Computed values

formula, space group, case, theory, result
Li2ZnSiSe4, I-4, -, DFT-HSE06, calculated minimum direct band gap 3.75 eV; calculated fundamental gap including spin–orbit effects 3.67 eV
AuIn5Te8, C2, "(001) surface plane, outermost layer InTe2, subsurface Te, from the bulk band edges", r2SCAN+rVV10, surface ionization potential (IP) 4.79 eV
Cs2AuPS4, Pbcm, -, r2SCAN+rVV10, Pugh's ductility index (B/G) 2.72; speed of sound (longitudinal) 2.52 km s⁻¹; shear wave velocity 1.25 km s⁻¹; mean acoustic wave velocity 1.40 km s⁻¹; θD 134 K; minimum lattice thermal conductivity 0.29 W/(m K)
Ba3Ag2Sn2, C2/m, -, DFT-r2SCAN, n(Sn 5p) per atom summed over filled states 3.7; centroid of the occupied Sn 5p PDOS (EF = 0) -1.30 eV
Mn4CoAl5, P4/mmm, -, DFT-r2SCAN, elastic constant C11 214 GPa; elastic constant C12 18.6 GPa; elastic constant C13 76.2 GPa; elastic constant C33 122 GPa; elastic constant C44 127 GPa; elastic constant C66 100 GPa
K2NpO4(O2), C2/m, -, DFT-HSE06, highest O on-site moment magnitude within atom-centered spheres 0.31 Bohr magnetons
CaCu, P21/m, -, DFT-r2SCAN, elastic constant C44 22.9 GPa; elastic constant C55 19.8 GPa; elastic constant C66 25.3 GPa; elastic constant C15 -1.3 GPa; elastic constant C25 0.0 GPa; elastic constant C35 1.3 GPa
Sb3GaS4Te2, Cm, -, DFT-r2SCAN, mass density 3.989 g/cm³; mean nearest-neighbour distance 2.472 Å; unit cell dimension a 12.65 Å; lattice parameter b 3.736 Å; lattice constant c 15.41 Å; lattice angle β of the conventional cell 110.7 degrees
Zr5C3N2, R-3m, -, DFT-r2SCAN, incompressibility 243 GPa
Pd4Pt3Zn, C2/m, -, DFT-r2SCAN, magnetic moment per atom 0.13 μ_B/atom
ordered Na0.5Li0.5TiS2, P2/m, 1 + 1 superlattice, SevenNet-l3i5 (machine-learned potential), incompressibility 61 GPa
MgAuZn, Cmcm, -, DFT-r2SCAN, reflectance (λ = 450 nm) 65 %; reflectance (λ = 550 nm) 74 %; reflectance (λ = 633 nm) 69 %; reflectance (λ = 650 nm) 68 %